Simulation summary

crystal & symmetry & case & theory & remark & result \\
\hline
GaN with an a-Zr0.8Sc0.2O1.16N0.5 overlayer & - & - & r²SCAN with hybrid band edges & a learned potential made the glass & valence band offset (barrier for holes from GaN into Zr0.8Sc0.2O1.16N0.5) 0.045 eV \\
MoPtNi2 & Pnma & Au_{Pt} defect, 1-in-8 replacement & N12 & doubtful: it includes the strain energy of another functional's geometry & substitution energy 1.13 eV \\
K2CuCl2F2 & Cmce & - & HSE06 & - & calculated direct gap E_g^dir 4.22 eV \\
Ni2Ga & P63/mmc & - & r2SCAN & - & number of 3d electrons per nickel atom in filled states 8.9; Ni 3d-band center vs. E_F (occupied states) -1.81 eV; number of 4s electrons per gallium atom in filled states 1.3; Ga 4s-band center vs. E_F (occupied states) -7.40 eV; number of 4p electrons per gallium atom in filled states 2.5; Ga 4p-band center vs. E_F (occupied states) -4.03 eV \\
wurtz-stannite Cu2MgSiSe4 & - & - & r²SCAN, quasi-harmonic to first order & - & r²SCAN linear thermal expansion coefficient α_c at room temperature 7.9 10⁻⁶/K \\
Cs2InCl5 & P4/mmm & +1% uniaxial strain along [100] & HSE06+BSE & - & E_b (lowest direct exciton) 1.375 eV; n_BSE(589 nm) 1.785 \\
Ca3Cu2Zn2P4 & P-3m1 & (0001) face, top layer Zn, then P, from the bulk band edges & r2SCAN & - & surface electron affinity 3.50 eV \\
Mg2GaVN4 & Pmn2_1 & - & r2SCAN & - & distance to the convex hull 31 meV/atom; E_coh 4.76 eV/atom; calculated density 3.95 g cm⁻³ \\
MgRh6Al5 & Immm & - & r2SCAN & - & electronic DOS at the Fermi energy 0.13 per eV per atom \\
K8FeSb7S16 & C2 & - & r²SCAN+rVV10 & - & bulk modulus K 20 GPa \\
Ce2SnS5 & Pbam & - & r2SCAN & - & average Ce Bader charge 1.90 e; average Sn Bader charge 1.66 e; average S Bader charge -1.09 e \\
Th2FeSnN2As2 & P-4m2 & - & r2SCAN & - & near-Fermi-level density of states (DOS, window half-width ≈ 0.2 eV) 0.199 states/eV per atom; spin polarisation of the electronic states near the Fermi level -48.12 %; highest spin magnetic moment among all atomic sites 2.892 Bohr magnetons \\
CaSnWO6 & P-31c & - & r2SCAN & - & electric field gradient V_zz at W 8.29 ×10²¹ V/m²; η of the EFG at W 0.00; electric field gradient V_zz at O 3.28 ×10²¹ V/m²; η of the EFG at O 0.72; magnitude of the O quadrupole coupling constant 2.03 MHz; highest nuclear quadrupole resonance frequency of oxygen 0.563 MHz \\
AlSn4 & P2/c & - & r2SCAN & - & plasma energy ħω_p 6.25 eV; root-mean-square Fermi velocity 9.18 ×10⁵ m/s; resistivity–mean free path product (ρλ) 12.5 ×10⁻¹⁶ Ω m²; ħω_p,min 5.75 eV; ħω_p (max) 6.78 eV; ρ_0λ along the best axis 10.7 ×10⁻¹⁶ Ω m² \\
YTi2Ga2 & I4/mmm & (100) face, 4.0-Å-thick slab & LDA & doubtful: it includes the strain energy of another functional's geometry & surface energy γ 1.77 J/m² \\
HfTiSe3S & C2 & - & HISS & - & orientationally averaged effective hole mass (harmonic average) 0.260 m_0 \\
SrNiN & Cmcm & - & r2SCAN & - & magnetization M 0.00 μB/atom \\
La2YBi3 & I4/mmm & - & r²SCAN+rVV10 & - & interband ε_2 at 3 eV 13; interband ε_2 at 5 eV 10 \\
ZrRu2Ge & P4/mmm & - & PET-OMAD-S (machine-learned potential) & - & G_Hill 99.28 GPa; polycrystalline Young's modulus (Hill) 257.1 GPa; c11 321.6 GPa; c12 154.6 GPa; c13 147.3 GPa; c33 337.1 GPa \\
FeAl3 & P4_2/mnm & (001) face, top layer Al, then FeAl, from the bulk band edges & HSE06 & - & surface ionization energy 3.74 eV \\
Ca3TaN3 & Cmcm & - & r2SCAN & - & calculated direct gap E_g^dir 0.97 eV; calculated band gap including spin-orbit coupling 0.97 eV \\
GaAl2B2N5 & Imm2 & - & HSE06 & - & average volume per atom 8.6 Å³/atom \\
TiSnPtS6 & R3 & - & SevenNet-0+D3(BJ) (machine-learned potential) & doubtful: it relaxed to a cell whose proportions differ from the given one's by over 8% & c44 4.38 GPa; Hill-averaged Poisson ratio 0.363 \\
InGa7Sb8 & F-43m & - & r²SCAN+rVV10 & - & average atomic basin volume of indium from Bader analysis 26.0 Å³; average atomic basin volume of gallium from Bader analysis 20.9 Å³; average atomic basin volume of antimony from Bader analysis 36.9 Å³ \\
NiAs-type NbS & - & - & BLYP & - & lowest optical phonon frequency at Γ (imaginary shown as negative) 131.8 cm⁻¹ \\
PdCuAu6 & P4/mmm & - & r2SCAN & - & bulk modulus K 158 GPa \\
Au5ZnAl2 & Cmmm & - & PBEsol & - & formation energy per atom -0.28 eV/atom \\
Au4In2SnSb & Fmmm & - & r2SCAN & - & bulk modulus K 79 GPa \\
La2Zr2O7 & C2/m & O_{i} defect & r²SCAN with HSE06 band edges & further charges may be stable & trap level E_t − E_v (0/2-) 2.69 eV; trap depth E_c − E_t (0/2-) 2.95 eV \\
1T-SnS2 & - & - & AMSET without the carriers' screening of phonons (r²SCAN's bands fitted to HSE06's, with spin-orbit coupling) & - & thermoelectric power from AMSET for 10¹⁹ holes/cm³ at 600 K 485 μV K⁻¹; intrinsic hole–polar-phonon scattering rate at 600 K 255.4 per ps; relative contribution of polar optical phonons to hole scattering in the pure crystal at 600 K 82 % \\
HfZrO4 & Pc & (Ti_{Hf}–Mg_{Hf}) defect complex, ordered alloy phase & HSE06 & the host may rearrange around Mg_Hf–Ti_Hf(+2); the host may rearrange around Mg_Hf–Ti_Hf(+1) & trap level E_t − E_v (2+/+) 0.47 eV; trap depth E_c − E_t (2+/+) 5.11 eV \\
MgSc2In & Fm-3m & - & r2SCAN & - & lattice constant a 7.096 Å \\